When Sb2Te2S in R-3m is calculated with r2SCAN+rVV10, the unit cell volume (hexagonal axes, Z = 3) is 449.5 Å³ and the volume per atom is 29.97 Å³. We ran r2SCAN+D3 on B1 zirconium monocarbide and found that its cell volume V is 103.5 Å³ and its number of formula units Z is 4. We ran PBEsol on InAl3BAs5 in R3m and found that its cell volume V (hexagonal axes) is 660.8 Å³ and its number of atoms in the cell is 30. When Pt7Pd2 in P-31m is calculated with r2SCAN, the unit cell volume is 136.6 Å³, the number of formula units Z is 1 and the volume per atom is 15.18 Å³. When YAgAl in P-62m is calculated with HSE06, the cell volume V is 192.9 Å³ and the number of formula units Z is 3. When K2NaAlH2F4 in I4/mmm is calculated with r2SCAN+rVV10, the volume of the unit cell is 257.8 Å³ and the number of atoms in the cell is 20. We ran r2SCAN on TiNbNi2Zn2 in P-3m1 and found that its cell volume (6 atoms) is 80.15 Å³ and its volume per atom is 13.36 Å³. We ran r2SCAN on TlFeO2 in I-42d and found that its unit cell volume (16 atoms) is 262.2 Å³. When orthorhombic strontium stannate in Pnma is calculated with r2SCAN+rVV10, the cell volume is 262.8 Å³ and the number of formula units Z is 4. When cadmium chromium sulfide thiospinel is calculated with PBEsol, the cell volume (56 atoms) is 1048 Å³. We ran MACE-MPA-0 (machine-learned potential) on Ba2PbZrO6 in P4/mmm and found that its conventional cell volume is 159.1 Å³, its number of atoms in the cell is 10 and its volume per atom is 15.91 Å³. When AuPd2SnBi in P3m1 is calculated with PBEsol, the volume of the unit cell (5 atoms) is 111.8 Å³.